{"formula": "Ti6Ni7Al16", "sg": "Fm-3m", "case": "Ti(2p) photoemission peak, reference: titanium, in space group 194", "xc": "r2SCAN meta-GGA", "binding energy from the Fermi level [eV]": 453.93, "binding energy shift [eV]": 0.13, "initial state part of the shift [eV]": 0.17, "screening part of the shift [eV]": -0.04}